tetragonal YRh4Si6 (#121)
functional: vdW-DF-cx
remark: doubtful: it includes the strain energy of another functional's geometry
ΔHf: -0.72 eV atom⁻¹

monoclinic Ca5B3O9F (#8), at p = 4 GPa
functional: DFT-r2SCAN
distance from F to its farthest first-shell neighbor: 2.401 angstrom
ΔV/V: -3.759 %

monoclinic Cu3In2AlO6 (#12)
functional: TPSSh
calculated Eg (direct): 1.658 eV

amorphous Ti0.53Ta0.3Al0.17O2.065
functional: r²SCAN+rVV10
remark: a learned potential made the glass; this method failed its lab check; its conductivities tend to be low
Allen-Feldman thermal conductivity at room temperature: 0.899 W m⁻¹ K⁻¹
thermal diffusivity coefficient at room temperature: 0.368 mm²/s

monoclinic PtSiS3 (#12)
functional: SCAN+rVV10
ΔHf: -0.70 eV atom⁻¹

Si0.09375Ge0.90625/ZnS0.5Se0.125Te0.375 heterojunction, coherently strained to (110)-oriented Ge
functional: HSE06+SOC
hole barrier from Si0.09375Ge0.90625 into ZnS0.5Se0.125Te0.375: 1.140 eV
calculated Eg(Si0.09375Ge0.90625): 0.749 eV
calculated Eg(ZnS0.5Se0.125Te0.375): 2.164 eV

triclinic C14H14Cu2I2N4 (#2)
functional: r²SCAN+rVV10
ΔHf: -0.02 eV atom⁻¹

trigonal BaAg2S2 (#164), interstitial H, in the growth limit that most favours this defect
functional: r²SCAN with HSE06 band edges
formation energy ΔEf with the Fermi level at the center of the bandgap: 1.19 eV

orthorhombic Nb14SnSb (#65)
functional: DFT-r2SCAN
shortest Nb–Nb distance: 2.82 angstrom
distance between the nearest niobium and antimony atoms: 2.87 angstrom
distance between the nearest niobium and tin atoms: 2.87 angstrom

trigonal phosphorus (#164), electrons as charge carriers
functional: r²SCAN+SOC
remark: The undoped crystal's own electrons and holes change the coefficient by 10 μV/K or more up to 10¹⁹ per cm³ at 600 K and up to 10²⁰ at 900 K, and the second set's often at heavier doping and lower temperature too. Those values hang on the gap, and on giving electrons and holes the same relaxation time. r2SCAN usually makes a gap too narrow. HSE06 gives these bands a gap of 0.81 eV
thermopower at 600 K for a doping level of 1e+18 cm⁻³: -195 μV K⁻¹
thermopower at 600 K for a doping level of 1e+19 cm⁻³: -349 μV K⁻¹
thermopower at 600 K for a doping level of 1e+20 cm⁻³: -239 μV K⁻¹
thermopower at 600 K for a doping level of 1e+21 cm⁻³: -101 μV K⁻¹

orthorhombic RuTeSe (#29)
functional: optB86b-vdW
net spin moment: 0.00 Bohr magnetons per atom

monoclinic Mg6Zn5In (#10)
functional: DFT-r2SCAN
unscreened plasma frequency: 8.23 eV
root-mean-square Fermi velocity: 12.6 ×10⁵ m/s
λ × ρ0: 9.51 ×10⁻¹⁶ Ω m²
minimum unscreened plasma frequency: 8.04 eV
ωp,max: 8.39 eV
ρ0λ along the best axis: 9.19 ×10⁻¹⁶ Ω m²

Rb2Li2SiO4 (P-1)
functional: DFT-r2SCAN
single-axis rms displacement u_rms (Rb, 0 K): 0.051 angstrom
single-axis rms displacement u_rms (Li, 0 K): 0.079 angstrom
single-axis rms displacement u_rms (Si, 0 K): 0.044 angstrom
single-axis rms displacement u_rms (O, 0 K): 0.062 angstrom

rhombohedral CaRhO3 (#148)
functional: DFT-r2SCAN
D(EF): 0.083 per eV per atom

monoclinic Ba4CuInS6 (#14)
functional: r²SCAN+rVV10
bandgap pressure coefficient αP: -59.8 meV/GPa
calculated slope of Eg versus the natural logarithm of volume: 2.29 eV
calculated direct band gap deformation potential ∂Eg,dir/∂ln V: 2.29 eV
hydrostatic bulk modulus: 38.3 GPa

Mg3PtAg2 (P4/mmm)
functional: DFT-r2SCAN
unscreened plasma frequency: 7.42 eV
root-mean-square Fermi velocity: 11.1 ×10⁵ m/s
λ × ρ0: 10.2 ×10⁻¹⁶ Ω m²
minimum unscreened plasma frequency: 6.75 eV
ωp,max: 7.73 eV
ρ0λ along the best axis: 9.27 ×10⁻¹⁶ Ω m²

tetragonal CaLa2SnO (#123)
functional: r²SCAN+rVV10
calculated bandgap: 0.00 eV

monoclinic ThTa2O7 (#12)
functional: DFT-r2SCAN
principal component of the electric field gradient at the thorium site: 38.3 ×10²¹ V/m²
η of the EFG at Th: 0.64
magnitude of CQ(Th): 2880 MHz
highest NQR transition frequency for Th: 808 MHz

monoclinic MnNbS5 (#11)
functional: r²SCAN+rVV10
mean atoms-in-molecules (AIM) basin volume for Mn: 9.2 Å^3
mean atoms-in-molecules (AIM) basin volume for Nb: 11.7 Å^3
mean atoms-in-molecules (AIM) basin volume for S: 22.7 Å^3

A-lanthana, interstitial La
functional: DFT-HSE06
(+4/+3) CTL above the VBM: 0.53 eV
(+4/+3) CTL below the CBM: 4.75 eV
(+3/+2) CTL above the VBM: 4.04 eV
(+3/+2) CTL below the CBM: 1.24 eV

La2HfO5 (Cmcm), at 600 K
functional: DFT-r2SCAN
lattice component of thermal conductivity (κl): 2.9 W m⁻¹ K⁻¹
lattice contribution to thermal conductivity in the isotopically pure limit: 2.9 W m⁻¹ K⁻¹
lattice thermal conductivity of a polycrystal with 100 nm grains: 2.4 W m⁻¹ K⁻¹
lattice thermal diffusivity (D_lat): 1.3 mm²/s
heat capacity at constant volume (Cv): 2.24 MJ/(m³ K)
heat-capacity-weighted mean anharmonic linewidth relative to frequency (%): 5.6

cubic (NH4)2TiCl6 (#225)
functional: DFT-HSE06
calculated direct band gap: 3.39 eV

tetragonal Ca2NiCuN (#123)
functional: DFT-r2SCAN
average Ca Bader charge: 1.36 e
average Ni Bader charge: -0.05 e
average Cu Bader charge: -1.10 e
average N Bader charge: -1.56 e

orthorhombic NaLi2S9 (#44)
functional: DFT-r2SCAN
lowest zone-centre optic mode frequency (negative when imaginary): 58.69 cm⁻¹